Calculated properties

AFQMC on cohesion (with the RPA's size correction) predicts that ordered Sr₀.₂₅Ca₀.₇₅O [No. 221] has a cohesive energy by AFQMC of 5.401 eV per atom and a share of the cohesive energy that comes from correlation of 34 %.

AFQMC on cohesion (with the RPA's size correction) predicts that BrF5 [Cmc21] has a cohesive energy by AFQMC of 1.77 eV per atom and a share of the cohesive energy that comes from correlation of 104 %.

AFQMC on cohesion (with the RPA's size correction) predicts that AgLi₄F₅ [No. 166] has a cohesive energy by AFQMC of 4.11 eV per atom and a share of the cohesive energy that comes from correlation of 28.2 %.